{"formula": "non-crystalline HfO₂-SiO₂-La₂O₃ (molar ratio 63.7:26.4:9.9)", "xc": "r2SCAN+rVV10", "remark": "a learned potential made the glass", "density [g/cm³]": 7.17}
{"formula": "Pm-3m TbHg(100) on P42/mnm SnO2(100)", "xc": "r2SCAN+rVV10 with HSE06 band edges", "remark": "this method failed a lab check: a barrier's change between two metals on one substrate; 4f levels left out", "electron barrier [eV]": -0.773, "hole barrier [eV]": 3.63}
{"formula": "C₆H₄CuN₄O₂", "sg": "P2₁2₁2₁, orthorhombic", "xc": "r2SCAN+rVV10", "field gradient Vzz (Cu) [×10²¹ V/m²]": -16.0, "field gradient's asymmetry (Cu)": 0.94, "quadrupole coupling size (Cu) [MHz]": 85.2, "highest NQR line (Cu) [MHz]": 48.5}
{"formula": "Ag₂O₇Se₂", "sg": "C2/m, monoclinic", "xc": "r2SCAN meta-GGA", "electron density of states mass [m_e]": 0.42, "effective density of conduction states at 300 K [per cm³]": 6.9e+18, "distance to the next conduction band [eV]": 3.14, "hole mass [m_e]": 1.6, "hole density of states mass [m_e]": 4.4, "effective density of valence states at 300 K [per cm³]": 2.4e+20}
{"formula": "CoF₆MgMn", "sg": "P3̄1c, trigonal", "xc": "r2SCAN+U", "quadrupole coupling size (Co) [MHz]": 98.9, "highest NQR line (Co) [MHz]": 21.2, "field gradient Vzz (Mn) [×10²¹ V/m²]": 0.33, "field gradient's asymmetry (Mn)": 0.00, "quadrupole coupling size (Mn) [MHz]": 2.60, "highest NQR line (Mn) [MHz]": 0.779}
{"formula": "LiBaAuS2", "sg": "P2/c", "xc": "r2SCAN+rVV10", "energy above hull [meV/atom]": 35, "cohesive energy [eV/atom]": 4.20, "density [g/cm³]": 5.57, "formation energy with spin-orbit coupling [eV/atom]": -1.436}
{"formula": "BiKLi₆O₆", "sg": "R3̄m, rhombohedral", "xc": "HSE06 hybrid DFT", "calculated band gap [eV]": 3.25}
{"formula": "(110) ordered AgGaTe₁.₅Se₀.₅ surface", "sg": "C2, monoclinic", "case": "terminated by Se over Ga and, on the other side, terminated by Ag over Te", "xc": "r2SCAN+rVV10", "mean surface energy [J/m²]": 0.44, "mean tensile surface stress averaged over directions [N/m]": 0.0}